First-principles data

tetragonal Ta₂W₅Nb (I4/mmm, tetragonal) was studied in DFT (PBEsol), where its cell volume (16 atoms) equals 260.3 Å³.
Within r2SCAN+rVV10, trigonal HgMgBaAs₂ (P3m1, trigonal) is found to have a cell volume of 134.6 Å³, a number of atoms in the cell of 5 and a volume per atom of 26.91 Å³.